At the r2SCAN level, the (101̄0) surface plane of Cu1 La1 Zn4 [P6̄m2] shows a meta-GGA (r2SCAN) adsorption energy for *N of -1.44 eV.